DFT results

Crystal & Method & Remark & Theoretical bandgap energy with band tails omitted [eV] \\
\hline
melt-quenched amorphous As50S43Te7 & r2SCAN+D3 & a learned potential made the glass & 1.75 \\